{"compound": "rhombohedral Sc₆TeO₁₂", "space_group": "R3̄", "method": "r2SCAN", "rms vibrational amplitude of scandium along a single axis at T = 298 K [Å]": 0.066, "rms vibrational amplitude of tellurium along a single axis at T = 298 K [Å]": 0.049, "rms vibrational amplitude of oxygen along a single axis at T = 298 K [Å]": 0.076}
{"compound": "cubic Ir₆Sr₄O₁₉", "space_group": "I23", "method": "r2SCAN", "rms vibrational amplitude of strontium along a single axis at T = 298 K [Å]": 0.104, "rms vibrational amplitude of iridium along a single axis at T = 298 K [Å]": 0.065, "rms vibrational amplitude of oxygen along a single axis at T = 298 K [Å]": 0.091}
{"compound": "rhombohedral TlBe₂BO₃F₂", "space_group": "R32", "method": "r2SCAN", "rms vibrational amplitude of thallium along a single axis at T = 298 K [Å]": 0.155, "rms vibrational amplitude of beryllium along a single axis at T = 298 K [Å]": 0.100, "rms vibrational amplitude of boron along a single axis at T = 298 K [Å]": 0.094, "rms vibrational amplitude of oxygen along a single axis at T = 298 K [Å]": 0.112, "rms vibrational amplitude of fluorine along a single axis at T = 298 K [Å]": 0.158}
{"compound": "cubic MoNaCs₂Br₆", "space_group": "Fm3̄m", "method": "r2SCAN+U+rVV10", "rms vibrational amplitude of cesium along a single axis at T = 298 K [Å]": 0.171, "rms vibrational amplitude of sodium along a single axis at T = 298 K [Å]": 0.140, "rms vibrational amplitude of molybdenum along a single axis at T = 298 K [Å]": 0.106, "rms vibrational amplitude of bromine along a single axis at T = 298 K [Å]": 0.176}
{"compound": "orthorhombic Cd₄Se₃S", "space_group": "Pmn2₁", "method": "r2SCAN+rVV10", "rms vibrational amplitude of cadmium along a single axis at T = 298 K [Å]": 0.149, "rms vibrational amplitude of selenium along a single axis at T = 298 K [Å]": 0.132, "rms vibrational amplitude of sulfur along a single axis at T = 298 K [Å]": 0.129}
{"compound": "Ca3BiN", "space_group": "P63/mmc", "method": "r2SCAN+rVV10", "rms vibrational amplitude of calcium along a single axis at T = 298 K [Å]": 0.106, "rms vibrational amplitude of bismuth along a single axis at T = 298 K [Å]": 0.108, "rms vibrational amplitude of nitrogen along a single axis at T = 298 K [Å]": 0.096}
{"compound": "InAsO4", "space_group": "Pnma", "method": "r2SCAN", "rms vibrational amplitude of indium along a single axis at T = 298 K [Å]": 0.082, "rms vibrational amplitude of arsenic along a single axis at T = 298 K [Å]": 0.071, "rms vibrational amplitude of oxygen along a single axis at T = 298 K [Å]": 0.095}
{"compound": "monoclinic MgSnAs₂O₈", "space_group": "C2/m", "method": "r2SCAN", "rms vibrational amplitude of magnesium along a single axis at T = 298 K [Å]": 0.088, "rms vibrational amplitude of tin along a single axis at T = 298 K [Å]": 0.066, "rms vibrational amplitude of arsenic along a single axis at T = 298 K [Å]": 0.066, "rms vibrational amplitude of oxygen along a single axis at T = 298 K [Å]": 0.085}
{"compound": "orthorhombic TiSe", "space_group": "Pnma", "method": "r2SCAN", "rms vibrational amplitude of titanium along a single axis at T = 298 K [Å]": 0.074, "rms vibrational amplitude of selenium along a single axis at T = 298 K [Å]": 0.070}
{"compound": "Ba3MgRh2O9", "space_group": "P63/mmc", "method": "r2SCAN", "rms vibrational amplitude of barium along a single axis at T = 298 K [Å]": 0.084, "rms vibrational amplitude of magnesium along a single axis at T = 298 K [Å]": 0.073, "rms vibrational amplitude of rhodium along a single axis at T = 298 K [Å]": 0.060, "rms vibrational amplitude of oxygen along a single axis at T = 298 K [Å]": 0.089}
{"compound": "tetragonal Al₂Y₃", "space_group": "P4₂/mnm", "method": "r2SCAN", "rms vibrational amplitude of yttrium along a single axis at T = 298 K [Å]": 0.093, "rms vibrational amplitude of aluminum along a single axis at T = 298 K [Å]": 0.096}
{"compound": "NdMg12", "space_group": "I4/mmm", "method": "r2SCAN", "rms vibrational amplitude of neodymium along a single axis at T = 298 K [Å]": 0.103, "rms vibrational amplitude of magnesium along a single axis at T = 298 K [Å]": 0.120}
{"compound": "monoclinic Dy₂Na₂B₂TeO₁₀", "space_group": "P2₁/c", "method": "r2SCAN", "rms vibrational amplitude of sodium along a single axis at T = 298 K [Å]": 0.129, "rms vibrational amplitude of dysprosium along a single axis at T = 298 K [Å]": 0.066, "rms vibrational amplitude of boron along a single axis at T = 298 K [Å]": 0.076, "rms vibrational amplitude of tellurium along a single axis at T = 298 K [Å]": 0.061, "rms vibrational amplitude of oxygen along a single axis at T = 298 K [Å]": 0.088}
{"compound": "double perovskite TaScCa₂O₆", "method": "r2SCAN", "rms vibrational amplitude of calcium along a single axis at T = 298 K [Å]": 0.083, "rms vibrational amplitude of scandium along a single axis at T = 298 K [Å]": 0.062, "rms vibrational amplitude of tantalum along a single axis at T = 298 K [Å]": 0.054, "rms vibrational amplitude of oxygen along a single axis at T = 298 K [Å]": 0.081}
{"compound": "cubic ZnMg₃O₄", "space_group": "Pm3̄m", "method": "r2SCAN", "rms vibrational amplitude of magnesium along a single axis at T = 298 K [Å]": 0.065, "rms vibrational amplitude of zinc along a single axis at T = 298 K [Å]": 0.066, "rms vibrational amplitude of oxygen along a single axis at T = 298 K [Å]": 0.065}
{"compound": "orthorhombic RbLiN₂H₄", "space_group": "Pnma", "method": "r2SCAN+rVV10", "rms vibrational amplitude of rubidium along a single axis at T = 298 K [Å]": 0.144, "rms vibrational amplitude of lithium along a single axis at T = 298 K [Å]": 0.132, "rms vibrational amplitude of nitrogen along a single axis at T = 298 K [Å]": 0.137, "rms vibrational amplitude of hydrogen along a single axis at T = 298 K [Å]": 0.228}
{"compound": "monoclinic CuSe₂Br", "space_group": "P2₁/c", "method": "r2SCAN+rVV10", "rms vibrational amplitude of copper along a single axis at T = 298 K [Å]": 0.149, "rms vibrational amplitude of selenium along a single axis at T = 298 K [Å]": 0.135, "rms vibrational amplitude of bromine along a single axis at T = 298 K [Å]": 0.150}
{"compound": "monoclinic MgCsPO₄", "space_group": "P2₁/c", "method": "r2SCAN", "rms vibrational amplitude of cesium along a single axis at T = 298 K [Å]": 0.150, "rms vibrational amplitude of magnesium along a single axis at T = 298 K [Å]": 0.105, "rms vibrational amplitude of phosphorus along a single axis at T = 298 K [Å]": 0.100, "rms vibrational amplitude of oxygen along a single axis at T = 298 K [Å]": 0.155}
{"compound": "trigonal Ga₆Ta₁₀N", "space_group": "P3̄1m", "method": "r2SCAN", "rms vibrational amplitude of tantalum along a single axis at T = 298 K [Å]": 0.059, "rms vibrational amplitude of gallium along a single axis at T = 298 K [Å]": 0.065, "rms vibrational amplitude of nitrogen along a single axis at T = 298 K [Å]": 0.067}
{"compound": "trigonal Ir₂CaBa₃O₉", "space_group": "P3̄m1", "method": "r2SCAN", "rms vibrational amplitude of barium along a single axis at T = 298 K [Å]": 0.082, "rms vibrational amplitude of calcium along a single axis at T = 298 K [Å]": 0.065, "rms vibrational amplitude of iridium along a single axis at T = 298 K [Å]": 0.052, "rms vibrational amplitude of oxygen along a single axis at T = 298 K [Å]": 0.092}
{"compound": "tetragonal MgF₂", "space_group": "I4₁/amd", "method": "r2SCAN", "rms vibrational amplitude of magnesium along a single axis at T = 298 K [Å]": 0.082, "rms vibrational amplitude of fluorine along a single axis at T = 298 K [Å]": 0.101}
{"compound": "monoclinic ZnGeN₂", "space_group": "P2₁/c", "method": "r2SCAN", "rms vibrational amplitude of zinc along a single axis at T = 298 K [Å]": 0.074, "rms vibrational amplitude of germanium along a single axis at T = 298 K [Å]": 0.058, "rms vibrational amplitude of nitrogen along a single axis at T = 298 K [Å]": 0.067}
{"compound": "hexagonal Y₂O₂CN₂", "space_group": "P6₃/mmc", "method": "r2SCAN", "rms vibrational amplitude of yttrium along a single axis at T = 298 K [Å]": 0.070, "rms vibrational amplitude of carbon along a single axis at T = 298 K [Å]": 0.084, "rms vibrational amplitude of oxygen along a single axis at T = 298 K [Å]": 0.080, "rms vibrational amplitude of nitrogen along a single axis at T = 298 K [Å]": 0.100}
{"compound": "trigonal SnGaBaH", "space_group": "P3m1", "method": "r2SCAN", "rms vibrational amplitude of barium along a single axis at T = 298 K [Å]": 0.105, "rms vibrational amplitude of gallium along a single axis at T = 298 K [Å]": 0.102, "rms vibrational amplitude of tin along a single axis at T = 298 K [Å]": 0.097, "rms vibrational amplitude of hydrogen along a single axis at T = 298 K [Å]": 0.162}
{"compound": "MgNiPdF6", "space_group": "P42nm", "method": "r2SCAN+U", "rms vibrational amplitude of magnesium along a single axis at T = 298 K [Å]": 0.082, "rms vibrational amplitude of nickel along a single axis at T = 298 K [Å]": 0.077, "rms vibrational amplitude of palladium along a single axis at T = 298 K [Å]": 0.076, "rms vibrational amplitude of fluorine along a single axis at T = 298 K [Å]": 0.104}
{"compound": "rhombohedral In₆AsO₁₂", "space_group": "R3̄", "method": "r2SCAN", "rms vibrational amplitude of indium along a single axis at T = 298 K [Å]": 0.079, "rms vibrational amplitude of arsenic along a single axis at T = 298 K [Å]": 0.065, "rms vibrational amplitude of oxygen along a single axis at T = 298 K [Å]": 0.087}
{"compound": "beta-LaSc₃B₄O₁₂", "space_group": "R32", "method": "r2SCAN", "rms vibrational amplitude of lanthanum along a single axis at T = 298 K [Å]": 0.095, "rms vibrational amplitude of scandium along a single axis at T = 298 K [Å]": 0.074, "rms vibrational amplitude of boron along a single axis at T = 298 K [Å]": 0.080, "rms vibrational amplitude of oxygen along a single axis at T = 298 K [Å]": 0.103}
{"compound": "tetragonal Ti₂Si", "space_group": "I4/mcm", "method": "r2SCAN", "rms vibrational amplitude of titanium along a single axis at T = 298 K [Å]": 0.063, "rms vibrational amplitude of silicon along a single axis at T = 298 K [Å]": 0.062}
{"compound": "monoclinic SiAs", "method": "r2SCAN+rVV10", "rms vibrational amplitude of silicon along a single axis at T = 298 K [Å]": 0.098, "rms vibrational amplitude of arsenic along a single axis at T = 298 K [Å]": 0.100}
{"compound": "monoclinic V₂CrKO₇", "space_group": "P2/c", "method": "r2SCAN+U", "rms vibrational amplitude of potassium along a single axis at T = 298 K [Å]": 0.136, "rms vibrational amplitude of chromium along a single axis at T = 298 K [Å]": 0.067, "rms vibrational amplitude of vanadium along a single axis at T = 298 K [Å]": 0.070, "rms vibrational amplitude of oxygen along a single axis at T = 298 K [Å]": 0.088}